r2SCAN+rVV10 run on Se0.56Sb0.27Ge0.17 glass (remark: a learned potential made the glass) finished: electronic contribution to the dielectric constant = 10.5, static dielectric constant ε_0 = 22.8